First-principles data

Ba2Cd(BO3)2 in Ccce
functional: r²SCAN0
unit cell volume: 715.9 Å³
number of atoms in the cell: 44
volume per atom: 16.27 Å³

NaLaO2 in Pmmn
functional: GGA-PBEsol
unit cell volume: 127.4 Å³
number of atoms in the cell: 8

AlNZr2 in #194
functional: GGA-PBEsol
unit cell volume: 128.8 Å³
number of formula units Z: 2

LaSn2Zn in #129
functional: GGA-PBEsol
unit cell volume (Z = 2): 198.1 Å³

Mg2Cd3SeTe4 in Cm
functional: SevenNet-l3i5 (machine-learned potential)
unit cell volume: 682.5 Å³
number of formula units Z: 2
volume per atom: 34.13 Å³

AsBIn3Sb3 in #160
functional: PET-OMat-S (machine-learned potential)
unit cell volume (hexagonal axes): 721.5 Å³
number of formula units Z: 3
volume per atom: 30.06 Å³

Si in Ia-3
functional: GGA-PBE
unit cell volume (16 atoms): 296.3 Å³

NiRhSnZn in #216
functional: r²SCAN
unit cell volume (16 atoms): 229.3 Å³

MoRu in #221
functional: HISS
unit cell volume (Z = 1): 29.45 Å³

Ag2S3Si in #14
functional: GGA-PBEsol
unit cell volume: 492.7 Å³
number of atoms in the cell: 24
volume per atom: 20.53 Å³

MoW2 in #139
functional: PET-OMAD-S (machine-learned potential)
unit cell volume: 93.46 Å³
number of formula units Z: 2
volume per atom: 15.58 Å³

CoRh4Ti5 in P4/mmm
functional: r²SCAN
unit cell volume (Z = 1): 143.8 Å³

LiBi2Te4 in R-3m
functional: r²SCAN
unit cell volume (hexagonal axes): 673.9 Å³
number of formula units Z: 3

GeHfO3 in #38
functional: PET-OMat-S (machine-learned potential)
unit cell volume: 141.3 Å³
number of formula units Z: 2
volume per atom: 14.13 Å³

GdYO2 in R3m
functional: MACE-MPA-0 (machine-learned potential)
unit cell volume (hexagonal axes, Z = 3): 230.8 Å³
volume per atom: 19.23 Å³

Al5PtTaTi in #123
functional: SevenNet-l3i5 (machine-learned potential)
unit cell volume (Z = 1): 127.8 Å³

CsFe2LiO4 in #4
functional: r²SCAN
unit cell volume: 252.5 Å³
number of formula units Z: 2

InLa2Si2 in #71
functional: GGA-PBEsol
unit cell volume (10 atoms): 242.5 Å³

Heusler LiPd2Ga in Fm-3m
functional: r²SCAN
unit cell volume: 216.2 Å³
number of atoms in the cell: 16

N4SiTi6 in #63
functional: r²SCAN
unit cell volume (44 atoms): 488.0 Å³
volume per atom: 11.09 Å³

Cd2SSe3Zn2 in #160
functional: r²SCAN
unit cell volume (hexagonal axes): 596.8 Å³
number of atoms in the cell: 24
volume per atom: 24.87 Å³

GeSiTi in #38
functional: r²SCAN
unit cell volume (Z = 4): 181.5 Å³
volume per atom: 15.12 Å³

Mo3S4Zn in #1
functional: r²SCAN
unit cell volume (16 atoms): 284.6 Å³

Au2K4O in #139
functional: HSE06
unit cell volume: 468.9 Å³
number of formula units Z: 2